monoclinic GdCu$_2$O$_4$ (C2/c) / r2SCAN+U (remark: not an altermagnet, but too close in energy to one to be ranked) / current spin polarization along the optimal direction 0.00 % / maximum altermagnetic spin splitting 0.00 eV / avg. altermagnetic splitting ΔE$_{avg}$ 0.000 eV